Computed values

| formula | space group | system | method | remark | result |
|---|---|---|---|---|---|
| BaEr2Se4 | Pnma | - | r2SCAN+rVV10 | - | isochoric specific heat capacity (298 K) 0.215 J g⁻¹ K⁻¹ |
| C6H11N3 | C2/c | - | r2SCAN+rVV10 | - | energy offset between the first and second valence bands 0.00 eV |
| C9H10ClNO2 | P-1 | - | r2SCAN+rVV10 shifted to the HSE06 gap | - | energy at which direct absorption first reaches 1 per micrometre 3.00 eV; calculated optical absorption onset relative to Eg 0.06 eV; energy at which direct absorption first reaches 10 per micrometre 3.27 eV; 589 nm absorption coefficient due to k-conserving transitions 0.00 per μm; ideal solar cell efficiency η (thickness L = 0.5 μm, direct absorption) 4.1 % |
| FeSn2O2Cl2 | C2/m | - | r2SCAN+U+rVV10 | - | single-crystal elastic constant C11 97.9 GPa; single-crystal elastic constant C12 40.9 GPa; single-crystal elastic constant C13 13.2 GPa; single-crystal elastic constant C22 78.4 GPa; single-crystal elastic constant C23 17.6 GPa; single-crystal elastic constant C33 33.0 GPa |
| SrZrO3 | P4/mbm | - | DFT (r2SCAN) | - | wavenumber of the most intense infrared band 509 cm^-1; intensity of the strongest IR band 1474 km/mol; combined IR intensity of all vibrational modes 6544 km/mol; highest polar longitudinal optical phonon frequency 740 cm^-1 |
| Y4Mg3Rh | P4/mmm | - | DFT (r2SCAN) | - | ΔHf -0.29 eV/atom |
| La2Au3Ga6 | P-62m | - | DFT (r2SCAN) | - | calculated band gap including spin-orbit coupling 0.00 eV |
| HfSSe/MoSeTe bilayer | - | - | r2SCAN+rVV10 with HSE06 band edges | unreliable, as it has next to no gap; this method failed a lab check: barrier for holes | valence band offset Ev(MoSeTe) − Ev(HfSSe) 1.10 eV |
| Sn9Si | R3m | - | BLYP | doubtful: it includes the strain energy of another functional's geometry | ΔHf 0.11 eV/atom |
| TaCu3Po2Se2 | Cmm2 | - | r2SCAN+rVV10 | - | electron DOS mass mde 1.3 m_e; effective DOS Nc (T = 300 K) 3.7e+19 per cm³; energy separation to the next conduction band 0.47 eV; effective mass (holes) 0.43 m_e; hole DOS effective mass 0.46 m_e; effective valence band density of states (300 K) 7.7e+18 per cm³ |
| SrMoSe4 | I41/a | - | GW (G₀W₀@HSE06) | - | calculated E_gap 1.41 eV |
| t-HfO2 | - | Ni at the Hf position (Ni_Hf) | r2SCAN with HSE06 band edges | further charges may be stable | no. of unpaired e⁻ (charge +3) 1; no. of unpaired e⁻ (charge +2) 0.00; no. of unpaired e⁻ (charge -1) 3; no. of unpaired e⁻ (charge -2) 2; no. of unpaired e⁻ (charge -3) 1 |
| Ba12IrAu6 | R-3 | - | DFT (r2SCAN) | - | density of states at the Fermi level with spin-orbit coupling 0.65 per eV per atom |
| NpH3CPO5 | P-1 | - | r2SCAN+rVV10 | - | average Bader charge of Np 2.94 e; average Bader charge of H 0.09 e; average Bader charge of C -0.80 e; average Bader charge of P 3.66 e; average Bader charge of O -1.22 e |
| Sr2HfS4 | Pbam | electrons | r2SCAN with spin–orbit coupling | - | Seebeck coefficient at 900 K and a carrier concentration of 1e+18 cm⁻³ -662 μV K⁻¹; Seebeck coefficient at 900 K and a carrier concentration of 1e+19 cm⁻³ -464 μV K⁻¹; Seebeck coefficient at 900 K and a carrier concentration of 1e+20 cm⁻³ -271 μV K⁻¹; Seebeck coefficient at 900 K and a carrier concentration of 1e+21 cm⁻³ -94 μV K⁻¹ |
| YScInN3 | P3m1 | -2% biaxial strain in the (0001) plane | hybrid DFT (HSE06) | - | calculated minimum direct band gap 2.962 eV |